First-principles data

According to r2SCAN with spin–orbit coupling, monoclinic (NH3)2·H2O (P2_1/c) has a r2SCAN gap with the coupling of 5.19 eV.
According to r2SCAN with spin–orbit coupling, tetragonal Rb2InBr5 (I4mm) has a r2SCAN gap with the coupling of 2.82 eV.
At the r2SCAN with spin–orbit coupling level, tetragonal Cs2PtBr4 (P4/mmm) shows a r2SCAN gap with the coupling of 1.66 eV.
At the r2SCAN with spin–orbit coupling level, monoclinic Ba4CePd3O12 (C2/m) shows a r2SCAN gap with the coupling of 1.99 eV.
According to r2SCAN with spin–orbit coupling, monoclinic Cd3(PO4)2 (P2_1/c) has a r2SCAN gap with the coupling of 2.92 eV.
At the r2SCAN with spin–orbit coupling level, tetragonal MgF2 (I4_1/amd) shows a r2SCAN gap with the coupling of 8.03 eV. In the lab, MgF2 (P42/mnm) shows a band gap of 12.0 eV.
According to r2SCAN with spin–orbit coupling, rhombohedral CsCu(BF4)2 (R-3) has a r2SCAN gap with the coupling of 2.12 eV.
According to r2SCAN with spin–orbit coupling, monoclinic SrCa2PbSe4 (P2/m) has a r2SCAN gap with the coupling of 2.19 eV.
At the r2SCAN with spin–orbit coupling level, monoclinic Rb2TlF3 (C2/m) shows a r2SCAN gap with the coupling of 4.21 eV.
At the r2SCAN with spin–orbit coupling level, C16H6F4N4 (P21/c) shows a r2SCAN gap with the coupling of 2.87 eV.
According to r2SCAN with spin–orbit coupling, bøgvadite (Na2Ba2SrAl4F20) has a r2SCAN gap with the coupling of 8.28 eV.
At the r2SCAN with spin–orbit coupling level, OsGa2 (Fddd) shows a r2SCAN gap with the coupling of 0.85 eV.
At the r2SCAN with spin–orbit coupling level, BaCd2O3 (Pmmn) shows a r2SCAN gap with the coupling of 0.94 eV.
At the r2SCAN with spin–orbit coupling level, orthorhombic CsLa2CuSe4 (Cmcm) shows a r2SCAN gap with the coupling of 1.20 eV.
According to r2SCAN with spin–orbit coupling, orthorhombic LiSb2F7 (Pnma) has a r2SCAN gap with the coupling of 5.08 eV.
At the r2SCAN with spin–orbit coupling level, trigonal Hg3ZrS2F6 (P-3m1) shows a r2SCAN gap with the coupling of 4.01 eV.
According to r2SCAN with spin–orbit coupling, monoclinic LiBaAlF6 (P2_1/c) has a r2SCAN gap with the coupling of 8.50 eV.
At the r2SCAN with spin–orbit coupling level, tetragonal FrAlH4 (I4_1/amd) shows a r2SCAN gap with the coupling of 4.81 eV.
At the r2SCAN with spin–orbit coupling level, rhombohedral Li3YS3 (R-3) shows a r2SCAN gap with the coupling of 3.38 eV.
According to r2SCAN with spin–orbit coupling, Na3BN2 (P21/c) has a r2SCAN gap with the coupling of 2.20 eV.
According to r2SCAN with spin–orbit coupling, Cs2Rb5Au3O2 (I4/mmm) has a r2SCAN gap with the coupling of 0.53 eV.
According to r2SCAN with spin–orbit coupling, orthorhombic NbVO5 (Pnma) has a r2SCAN gap with the coupling of 2.33 eV.
At the r2SCAN with spin–orbit coupling level, monoclinic RbAgSe3 (C2/c) shows a r2SCAN gap with the coupling of 0.69 eV.
According to r2SCAN with spin–orbit coupling, tetragonal LiTlI4 (I-4) has a r2SCAN gap with the coupling of 1.26 eV.